Simulation summary

compound & symmetry & functional & result & measured \\
\hline
VMoF6 & R-3 & r²SCAN+U & dω/dP of the highest-frequency phonon -0.7 cm-1/GPa; Grüneisen constant of the highest-frequency vibration -0.03; lowest mode Grüneisen parameter γ$_i$, excluding modes below 50 cm-1 -0.15; bulk modulus 27 GPa & - \\
DyAs & Fm-3m & r2SCAN & dω/dP of the highest-frequency phonon 4.2 cm-1/GPa; Grüneisen constant of the highest-frequency vibration 2.20; lowest mode Grüneisen parameter γ$_i$, excluding modes below 50 cm-1 2.2; bulk modulus 84 GPa & - \\
hexagonal Ag$_3$ScF$_6$ & P6$_3$22 & r2SCAN & dω/dP of the highest-frequency phonon 11.4 cm-1/GPa; Grüneisen constant of the highest-frequency vibration 0.94; lowest mode Grüneisen parameter γ$_i$, excluding modes below 50 cm-1 -2.5; bulk modulus 47 GPa & - \\
fergusonite yttrium niobate & C2/c & r2SCAN & dω/dP of the highest-frequency phonon 2.8 cm-1/GPa; Grüneisen constant of the highest-frequency vibration 0.51; lowest mode Grüneisen parameter γ$_i$, excluding modes below 50 cm-1 -0.84; bulk modulus 148 GPa & - \\
orthorhombic Ba$_2$ZnBi$_2$ & Ibam & r²SCAN+rVV10 & dω/dP of the highest-frequency phonon 5.7 cm-1/GPa; Grüneisen constant of the highest-frequency vibration 1.20; lowest mode Grüneisen parameter γ$_i$, excluding modes below 50 cm-1 0.2; bulk modulus 33 GPa & - \\
type-II clathrate Ge & Fd-3m & r2SCAN & dω/dP of the highest-frequency phonon 5.0 cm-1/GPa; Grüneisen constant of the highest-frequency vibration 1.09; lowest mode Grüneisen parameter γ$_i$, excluding modes below 50 cm-1 -0.3; bulk modulus 62 GPa & Ge (diamond structure, Fd-3m): bulk modulus = 77 GPa (single crystal) \\
orthorhombic ScPtP & Pnma & r2SCAN & dω/dP of the highest-frequency phonon 3.9 cm-1/GPa; Grüneisen constant of the highest-frequency vibration 1.49; bulk modulus 146 GPa & - \\
luzonite (Cu$_3$AsS$_4$) & - & r2SCAN & dω/dP of the highest-frequency phonon 7.4 cm-1/GPa; Grüneisen constant of the highest-frequency vibration 1.83; lowest mode Grüneisen parameter γ$_i$, excluding modes below 50 cm-1 -0.7; bulk modulus 82 GPa & - \\
tetragonal LaRu$_2$Al$_2$B & P4/mmm & r2SCAN & dω/dP of the highest-frequency phonon 6.7 cm-1/GPa; Grüneisen constant of the highest-frequency vibration 1.65; lowest mode Grüneisen parameter γ$_i$, excluding modes below 50 cm-1 0.99; bulk modulus 134 GPa & - \\
Hf4C3 & R-3m & r2SCAN & dω/dP of the highest-frequency phonon 3.7 cm-1/GPa; Grüneisen constant of the highest-frequency vibration 1.05; lowest mode Grüneisen parameter γ$_i$, excluding modes below 50 cm-1 1.03; bulk modulus 182 GPa & - \\
rhombohedral lanthanum cobalt manganite & - & r²SCAN+U & dω/dP of the highest-frequency phonon 5.8 cm-1/GPa; Grüneisen constant of the highest-frequency vibration 1.58; lowest mode Grüneisen parameter γ$_i$, excluding modes below 50 cm-1 -0.21; bulk modulus 174 GPa & - \\
cubic Fe$_{13}$Ge$_3$ & Pm-3m & r2SCAN & dω/dP of the highest-frequency phonon 3.4 cm-1/GPa; Grüneisen constant of the highest-frequency vibration 1.81; lowest mode Grüneisen parameter γ$_i$, excluding modes below 50 cm-1 1.3; bulk modulus 161 GPa & - \\
cubic Ga$_4$BiAs$_3$ & P-43m & r²SCAN+rVV10 & dω/dP of the highest-frequency phonon 5.2 cm-1/GPa; Grüneisen constant of the highest-frequency vibration 1.36; lowest mode Grüneisen parameter γ$_i$, excluding modes below 50 cm-1 -1.5; bulk modulus 64 GPa & - \\
Er2Mg2Ru & I4/mmm & r2SCAN & dω/dP of the highest-frequency phonon 9.5 cm-1/GPa; Grüneisen constant of the highest-frequency vibration 2.22; lowest mode Grüneisen parameter γ$_i$, excluding modes below 50 cm-1 0.7; bulk modulus 55 GPa & - \\